LiGe (Cmcm); rev-vdW-DF2; magnetic moment per formula unit 0.00 μB
Y8C3 (R-3m); r2SCAN+D4 (remark: the magnetic order is undecided); magnetic moment per formula unit 2.19 μB
U2Tc (Cmmm); DFT-r2SCAN; magnetic moment per formula unit 0.27 μB
NbCo (Pm-3m); DFT-PBE; magnetic moment per formula unit 1.76 μB